When SrPd2Sn4 (space group Pnma) is calculated with r2SCAN, the calculated SOC-corrected band gap is 0.00 eV. We ran HSE06 on RuTa2Te4 (space group No. 2) and found that its calculated SOC-corrected band gap is 0.00 eV.